Simulation summary

triclinic Mg₃Co₉Si₁₆O₃₉CNF₉ (P1, No. 1)
functional: r2SCAN+U+rVV10
cell volume V (78 atoms): 921.2 Å³
volume per atom: 11.81 Å³

monoclinic NiTeO₄ (P2₁/c, No. 14)
functional: PBE0
cell volume V (Z = 2): 131.3 Å³

tetragonal TlRbCs₂Cl₄ (I4/mmm, No. 139)
functional: PBEsol+D3(BJ)
cell volume V: 570.8 Å³
number of atoms in the cell: 16

triclinic Ti₂SrF₁₁ (P1̄, No. 2)
functional: r2SCAN
cell volume V (28 atoms): 406.0 Å³

trigonal ordered Zn₀.₅Hg₀.₅S₀.₅Se₀.₅ (P3m1, No. 156)
functional: PET-OMAD-S (machine-learned potential)
cell volume V (4 atoms): 95.01 Å³
volume per atom: 23.75 Å³

trigonal ordered Cs₁.₅Rb₁.₅Bi (P3m1, No. 156)
functional: PBEsol
cell volume V (8 atoms): 421.3 Å³

monoclinic AlInO₃ (C2/m, No. 12)
functional: SevenNet-l3i5 (machine-learned potential)
cell volume V (Z = 4): 224.9 Å³

Ge3Si (P-4m2)
functional: MACE-MPA-0 (machine-learned potential)
cell volume V: 89.76 Å³
number of atoms in the cell: 4

MnP-type PdGe (Pnma)
functional: r2SCAN
cell volume V: 130.2 Å³
number of atoms in the cell: 8
volume per atom: 16.28 Å³

hexagonal CuYCd (P6̄2m, No. 189)
functional: r2SCAN
cell volume V (9 atoms): 186.1 Å³

orthorhombic RuFe₂Te₃Se₃ (Pmn2₁, No. 31)
functional: r2SCAN+rVV10
cell volume V (18 atoms): 347.4 Å³

rhombohedral Zn₂Co₃V₂ (R3̄m, No. 166)
functional: r2SCAN
cell volume V (hexagonal axes): 262.7 Å³
number of atoms in the cell: 21
volume per atom: 12.51 Å³

cubic Al₃Si (Pm3̄m, No. 221)
functional: r2SCAN
cell volume V: 61.28 Å³
number of formula units Z: 1

ZrIn3 (I4/mmm)
functional: r2SCAN
cell volume V (16 atoms): 357.2 Å³

monoclinic C₂₂H₁₈N₄O₆S₂ (P2₁/c, No. 14)
functional: HSE06+D3
cell volume V (Z = 2): 1029 Å³
volume per atom: 9.893 Å³

tetragonal AuCuMg₈O₁₀ (P4/m, No. 83)
functional: MACE-MPA-0 (machine-learned potential)
cell volume V (Z = 1): 202.3 Å³

monoclinic Ni₇Pt₂Fe₂ (C2/m, No. 12)
functional: PET-OMat-S (machine-learned potential)
cell volume V (22 atoms): 262.6 Å³

monoclinic AlAgCsF₆ (C2/c, No. 15)
functional: r2SCAN
cell volume V (36 atoms): 560.5 Å³
volume per atom: 15.57 Å³

tetragonal ZnBeTe₂ (P4̄m2, No. 115)
functional: SevenNet-l3i5 (machine-learned potential)
cell volume V: 105.5 Å³
number of atoms in the cell: 4

tetragonal K₂GeF₂Cl₄ (I4/mmm, No. 139)
functional: LDA
cell volume V (18 atoms): 370.3 Å³

orthorhombic Ti₂CaO₅ (Pmmn, No. 59)
functional: GFN1-xTB (tight binding)
remark: doubtful: it relaxed to a cell whose proportions differ from the given one's by over 8%
cell volume V: 157.9 Å³
number of formula units Z: 2

monoclinic Th₃C₄N₂ (C2/m, No. 12)
functional: r2SCAN
cell volume V: 291.1 Å³
number of atoms in the cell: 18
volume per atom: 16.17 Å³

rhombohedral Ba₃PH₃ (R3̄c, No. 167)
functional: r2SCAN
cell volume V (hexagonal axes): 1099 Å³
number of formula units Z: 6

orthorhombic CoNiB (Fmmm, No. 69)
functional: PET-OMat-S (machine-learned potential)
cell volume V (24 atoms): 207.5 Å³